Calculations on orthorhombic KAg2TaSe4 (Ama2) with r2SCAN+rVV10 yield a mean atomic volume of 29 Å^3/atom.
With r2SCAN, we obtain for orthorhombic Sr2Cu3O5 (Cmmm) a mean atomic volume of 13 Å^3/atom.